First-principles data

crystal  symmetry  method  remark  result
Zr2ZnAs  P21/m, monoclinic  DFT (r2SCAN)  -  conventional cell volume 148.6 Å³; number of formula units Z 2; volume per atom 18.57 Å³
Y6Fe4AgAu  I4/mmm, tetragonal  GAM  doubtful  unit cell volume 550.4 Å³; number of atoms in the cell 24; volume per atom 22.93 Å³
PrCuAl3  I4mm, tetragonal  DFT (r2SCAN)  -  unit-cell volume (10 atoms) 190.8 Å³
CdGePSb  R3m, rhombohedral  DFT (PBE)  -  unit-cell volume (hexagonal axes, Z = 3) 339.5 Å³; volume per atom 28.30 Å³
Rb3SmDy2Se6  C2/m, monoclinic  r2SCAN+rVV10  -  volume of the unit cell (Z = 2) 730.1 Å³
PbSnCl2  R-3m  r2SCAN+rVV10  -  volume of the conventional unit cell (hexagonal axes, 24 atoms) 1005 Å³; volume per atom 41.87 Å³
ScOI  R-3m, rhombohedral  HSE06+D3  -  unit-cell volume (hexagonal axes, 18 atoms) 348.5 Å³
C10H24CoN2O16S2  P-1, triclinic  r2SCAN+U+rVV10  -  unit cell volume 479.6 Å³; number of formula units Z 1
Zr3Ga  Pm-3m, cubic  DFT (r2SCAN)  -  cell volume V 81.92 Å³; number of formula units Z 1; volume per atom 20.48 Å³
HfAu2Al  P63/mmc, hexagonal  MACE-MPA-0 (machine-learned potential)  -  unit cell volume (Z = 2) 146.4 Å³
Cu2Be2O5  P1, triclinic  DFT (r2SCAN)  -  volume of the unit cell 696.2 Å³; number of atoms in the cell 72
RuAsTe  P21/c, monoclinic  DFT (r2SCAN)  -  unit cell volume (12 atoms) 238.9 Å³